When NaAg2OsCl8 (space group No. 10) is calculated with r2SCAN+rVV10, the E_f is -0.9 eV/atom.
We ran r2SCAN+rVV10 on C10H6O2N2F6 (space group P-1) and found that its E_f is -0.7 eV/atom.
We ran SevenNet-l3i5 (machine-learned potential) on Cs2AuPbF6 (space group No. 225) and found that its E_f is -2.1 eV/atom.
When MnNi2O6 (space group P-31m) is calculated with DFT-PBEsol (remark: doubtful: it includes the strain energy of another functional's geometry), the E_f is -1.1 eV/atom.
When LaTaSn (space group No. 129) is calculated with DFT-r2SCAN, the E_f is -0.4 eV/atom.
When Ca5AgAu4 (space group No. 123) is calculated with DFT-r2SCAN, the E_f is -0.7 eV/atom.
When K2NaYb3S6 (space group No. 12) is calculated with DFT-r2SCAN (remark: doubtful), the E_f is -1.9 eV/atom.
When scheelite-type ZrGeO4 is calculated with DFT-HSE06, the E_f is -2.7 eV/atom.
When MgAuPtAl (space group F-43m) is calculated with DFT-HSE06 (remark: doubtful: it includes the strain energy of another functional's geometry), the E_f is -0.8 eV/atom.
When Rh7Sn (space group No. 225) is calculated with DFT-r2SCAN, the E_f is -0.1 eV/atom.
We ran LAK on Zn2Hg2STe3 (space group No. 156) (remark: doubtful: it includes the strain energy of another functional's geometry) and found that its E_f is -0.3 eV/atom.
When AgCu2SbS4 (space group No. 121) is calculated with DFT-PBEsol, the E_f is -0.2 eV/atom.
When ZrMnPd6 (space group No. 123) is calculated with DFT-r2SCAN, the E_f is -0.6 eV/atom.
We ran DFT-r2SCAN on Fe3CoNi12 (space group P4/mmm) and found that its E_f is -0.1 eV/atom.
When Cu2GaAlS4 (space group No. 82) is calculated with PET-OMAD-S+D3(BJ) (machine-learned potential), the E_f is -0.8 eV/atom.
When Ca3WO6 (space group No. 14) is calculated with rVV10, the E_f is -3.1 eV/atom. Experiment gives it a formation enthalpy of -2930.5 kJ/mol (298 K).